First-principles data

According to r2SCAN, quasi-harmonic to first order, at constant pressure, with the electrons' part, if any, orthorhombic barium orthosilicate (Ba2SiO4) (#62) has a heat capacity at constant pressure at 300 K by r2SCAN of 137.2 J/(mol K). In experiments on Ba2SiO4 (Pnma), the heat capacity is 134.9 J/(mol K) (298 K). According to r2SCAN+U, trigonal BaMnTeO6 (#149) has a vibrational entropy (50 K) of 15.3 J/(mol K), a vibrational entropy (100 K) of 47.7 J/(mol K), a vibrational entropy (200 K) of 113.4 J/(mol K), a vibrational entropy (298 K) of 171.9 J/(mol K), a vibrational entropy (600 K) of 303.3 J/(mol K) and a vibrational entropy (1000 K) of 412.2 J/(mol K). According to PBEsol+DMFT, monoclinic FeV2S6 (#12) (+1% [010] uniaxial strain) has an electronic heat capacity coefficient γ of 9.198 mJ/(mol K²). At the r2SCAN level, NbRuRhGa (F-43m) shows an energy above hull of 102 meV/atom, a cohesive energy of 5.79 eV/atom, a states at Fermi level of 0.63 per eV per atom, an unenhanced Sommerfeld coefficient of 5.92 mJ/(mol K²) and a density of 10.29 g/cm³. At the r2SCAN+rVV10 level, tetragonal Cu6MnTaTe8 (#115) shows an energy above hull of 29 meV/atom, a cohesive energy of 3.76 eV/atom, a states at Fermi level of 0.15 per eV per atom, an unenhanced Sommerfeld coefficient of 5.8 mJ/(mol K²), a density of 6.71 g/cm³ and a formation energy with spin-orbit coupling of -0.218 eV/atom. According to PBEsol+DMFT, an ultrathin sheet of rhombohedral VSn2Se6 (#148) (2L) (remark: not the ground state) has an electronic heat capacity coefficient γ of 8.496 mJ/(mol K²). According to r2SCAN, tetragonal TaGe2 (tantalum digermanide) (#129) has an energy above hull of 91 meV/atom, a cohesive energy of 5.37 eV/atom, a states at Fermi level of 0.34 per eV per atom, an unenhanced Sommerfeld coefficient of 2.37 mJ/(mol K²), a density of 10.69 g/cm³ and a formation energy with spin-orbit coupling of -0.131 eV/atom. Experiment gives TaGe2 (CrSi2 type, P6222) a density of 11.392 g/cm³ (X-ray density). According to r2SCAN, Y2Cu4InGa3 (P-4m2) has an energy above hull of 24 meV/atom, a cohesive energy of 3.92 eV/atom, a states at Fermi level of 0.42 per eV per atom, an unenhanced Sommerfeld coefficient of 9.9 mJ/(mol K²) and a density of 7.14 g/cm³. According to r2SCAN, hexagonal K3ScSi2O7 (#194) has a vibrational entropy (50 K) of 17 J/(mol K), a vibrational entropy (100 K) of 70 J/(mol K), a vibrational entropy (200 K) of 178 J/(mol K), a vibrational entropy (298 K) of 265 J/(mol K), a vibrational entropy (600 K) of 452 J/(mol K) and a vibrational entropy (1000 K) of 608 J/(mol K). At the r2SCAN level, amorphous Fe50Co40B10 (remark: a learned potential made the glass; some cells are partly ordered) shows a vibrational entropy at 300 K of 3.30 k_B per atom and a zero-point energy of 42.4 meV/atom. At the r2SCAN level, orthorhombic HfTiRu (#38) shows an energy above hull of 48 meV/atom, a cohesive energy of 6.31 eV/atom, a states at Fermi level of 0.70 per eV per atom, an unenhanced Sommerfeld coefficient of 4.92 mJ/(mol K²), a density of 10.75 g/cm³ and a formation energy with spin-orbit coupling of -0.538 eV/atom. At the r2SCAN level, WPt2 (Cmcm) shows an energy above hull of 5 meV/atom, a cohesive energy of 6.79 eV/atom, a states at Fermi level of 0.38 per eV per atom, an unenhanced Sommerfeld coefficient of 2.67 mJ/(mol K²), a density of 20.89 g/cm³ and a formation energy with spin-orbit coupling of -0.315 eV/atom. At the r2SCAN level, orthorhombic TlCuSn2S4 (#63) shows an energy above hull of 59 meV/atom, a cohesive energy of 3.46 eV/atom, a states at Fermi level of 0.07 per eV per atom, an unenhanced Sommerfeld coefficient of 1.36 mJ/(mol K²), a density of 5.76 g/cm³ and a formation energy with spin-orbit coupling of -0.396 eV/atom. At the r2SCAN level, La2Au12Al7 (P-6) shows an energy above hull of 15 meV/atom, a cohesive energy of 4.10 eV/atom, a states at Fermi level of 0.38 per eV per atom, an unenhanced Sommerfeld coefficient of 18.9 mJ/(mol K²), a density of 11.97 g/cm³ and a formation energy with spin-orbit coupling of -0.595 eV/atom. According to r2SCAN, tetragonal Au5GeBi (#123) has an energy above hull of 147 meV/atom, a cohesive energy of 3.18 eV/atom, a states at Fermi level of 0.43 per eV per atom, an unenhanced Sommerfeld coefficient of 7.07 mJ/(mol K²), a density of 14.61 g/cm³ and a formation energy with spin-orbit coupling of 0.171 eV/atom. According to PBEsol+DMFT, monoclinic Pd3CuAgSb (#6) has an electronic heat capacity coefficient γ of 5.130 mJ/(mol K²).